{"formula": "MgSb2O6", "sg": "P-31m", "xc": "r2SCAN+rVV10", "volume of the conventional unit cell (9 atoms) [Å³]": 113.9}